Crystal; Symmetry; Theory; Result
NaLiGeF6; P312, trigonal; DFT (r2SCAN); conventional cell volume (9 atoms) 106.4 Å³
Hf2TiZrO8; Amm2, orthorhombic; PET-MAD-S 1.6 (machine-learned potential); "unit-cell volume 261.8 Å³; number of formula units Z 2; volume per atom 10.91 Å³"
SnCdSeTe; Cm, monoclinic; DFT (PBEsol); "unit cell volume (16 atoms) 423.6 Å³; volume per atom 26.47 Å³"
Mg4V3O7; C2/m; r2SCAN+U; "unit cell volume 538.7 Å³; number of formula units Z 4"
LaAcN2; Cm, monoclinic; r2SCAN+rVV10; "cell volume 158.7 Å³; number of atoms in the cell 8"
K2Zr6C3O6; P-31m; DFT (r2SCAN); "unit cell volume 250.6 Å³; number of formula units Z 1; volume per atom 14.74 Å³"
FrHo5S8; C2/m; r2SCAN+rVV10; "unit-cell volume 742.6 Å³; number of formula units Z 2"
ordered Ge0.5Sn0.5O2; P-4m2, tetragonal; rigid-ion Morse (force field); conventional cell volume (6 atoms) 67.90 Å³